{"compound": "V-Au compound VAu", "space_group": "P4/mmm", "method": "r2SCAN+SOC", "unit cell volume [Å³]": 30.16, "number of formula units Z": 1}
{"compound": "sodium chromium neptunium selenide Na₂CrNpSe₄", "space_group": "P2/m", "method": "r2SCAN", "conventional cell volume (8 atoms) [Å³]": 191.4, "volume per atom [Å³]": 23.92}
{"compound": "caesium aluminate", "space_group": "Fd3̄m", "method": "RPBE", "conventional cell volume [Å³]": 571.6, "number of atoms in the cell": 32, "volume per atom [Å³]": 17.86}
{"compound": "lanthanum oxytelluride", "space_group": "I4/mmm", "method": "r2SCAN", "unit cell volume [Å³]": 224.4, "number of atoms in the cell": 10, "volume per atom [Å³]": 22.44}
{"compound": "C₂H₇N₃O₂", "space_group": "P1̄", "method": "HSE06+D3", "cell volume (28 atoms) [Å³]": 217.2}
{"compound": "LaNi2Ge2", "space_group": "I4/mmm", "method": "vdW-DF-C09", "cell volume (Z = 2) [Å³]": 170.5}
{"compound": "barium titanium tin oxide Ba₂TiSnO₆", "space_group": "Fm3̄m", "method": "PBE", "cell volume V (40 atoms) [Å³]": 550.9}
{"compound": "ruthenium oxide", "space_group": "P4₂/mnm", "method": "optB88-vdW", "volume of the conventional unit cell [Å³]": 64.32, "number of atoms in the cell": 6, "volume per atom [Å³]": 10.72}
{"compound": "tetragonal tungstic oxide", "space_group": "P4/nmm", "method": "PET-MAD-S 1.6 (machine-learned potential)", "unit cell volume (Z = 2) [Å³]": 111.1}
{"compound": "beta-cuprous iodide", "space_group": "P3̄m1", "method": "optB86b-vdW", "unit cell volume [Å³]": 105.6, "number of formula units Z": 2}
{"compound": "MoH₂F₈", "space_group": "P1", "method": "r2SCAN", "cell volume (Z = 2) [Å³]": 300.3}
{"compound": "cobalt iridium silicide Co₃IrSi₄", "space_group": "R3", "method": "MACE-MPA-0 (machine-learned potential)", "volume of the unit cell (hexagonal axes, 24 atoms) [Å³]": 275.2}
{"compound": "Pd3PtSn4", "space_group": "Pm", "method": "r2SCAN", "conventional cell volume [Å³]": 156.0, "number of formula units Z": 1}
{"compound": "magnesium vanadium selenide MgV₂Se₄", "space_group": "C2/m", "method": "PBEsol", "unit cell volume [Å³]": 259.3, "number of atoms in the cell": 14}
{"compound": "Lu-Cu-Li compound LuCu₂Li", "space_group": "Fm3̄m", "method": "PET-OMAD-S (machine-learned potential)", "volume of the unit cell (Z = 4) [Å³]": 261.0}
{"compound": "MoMnNi6", "space_group": "P-6m2", "method": "HSE06", "remark": "doubtful: the cell isn't fully relaxed", "cell volume (8 atoms) [Å³]": 95.67}
{"compound": "FeNi3", "space_group": "P4/mmm", "method": "PET-OMat-S (machine-learned potential)", "unit cell volume [Å³]": 43.86, "number of formula units Z": 1}
{"compound": "β-PbO2", "space_group": "P42/mnm", "method": "PET-MAD-S 1.6 (machine-learned potential)", "cell volume V [Å³]": 85.03, "number of atoms in the cell": 6}
{"compound": "C4H8N3O4P", "space_group": "P1", "method": "MACE-MPA-0+D3(BJ) (machine-learned potential)", "conventional cell volume (20 atoms) [Å³]": 199.4}
{"compound": "calcium zinc aluminum silicide CaZn₂AlSi", "space_group": "Imm2", "method": "HSEsol", "volume of the unit cell (10 atoms) [Å³]": 181.0}
{"compound": "K4LaCe3S8", "space_group": "R-3m", "method": "r2SCAN+rVV10", "unit-cell volume (hexagonal axes, Z = 3) [Å³]": 1350}
{"compound": "CuAgCdSnS₂Te₂", "space_group": "C2", "method": "PET-OMat-S (machine-learned potential)", "conventional cell volume [Å³]": 445.7, "number of atoms in the cell": 16}
{"compound": "RhCu3Zn6", "space_group": "P21/m", "method": "r2SCAN", "volume of the conventional unit cell (Z = 2) [Å³]": 258.4}
{"compound": "potassium vanadium trioxide", "space_group": "C2/c", "method": "r2SCAN+rVV10", "unit cell volume (60 atoms) [Å³]": 1105}
{"compound": "iridium lead selenide Ir₃Pb₂Se₂", "space_group": "R3̄m", "method": "PBE", "unit-cell volume (hexagonal axes, 21 atoms) [Å³]": 448.7}
{"compound": "zirconium monosulfide", "space_group": "P6₃/mmc", "method": "PBEsol", "cell volume [Å³]": 68.41, "number of atoms in the cell": 4}
{"compound": "MgGeSb₂", "space_group": "Pna2₁", "method": "PBE", "volume of the unit cell (16 atoms) [Å³]": 519.0, "volume per atom [Å³]": 32.44}
{"compound": "TaTi2Ru3", "space_group": "P4/mmm", "method": "r2SCAN", "unit cell volume [Å³]": 88.97, "number of formula units Z": 1}
{"compound": "trinickel carbide", "space_group": "P6₃22", "method": "r2SCAN", "unit cell volume [Å³]": 76.73, "number of atoms in the cell": 8, "volume per atom [Å³]": 9.591}
{"compound": "Lu-Ru compound LuRu", "space_group": "Pm3̄m", "method": "rSCAN", "volume of the unit cell [Å³]": 36.43, "number of atoms in the cell": 2}
{"compound": "lead dibromide", "space_group": "P4₂/mnm", "method": "PBEsol", "unit cell volume (6 atoms) [Å³]": 224.0, "volume per atom [Å³]": 37.34}
{"compound": "Ti-Co-Al compound Ti₂CoAl₂", "space_group": "I4mm", "method": "GAM", "cell volume (Z = 2) [Å³]": 144.5}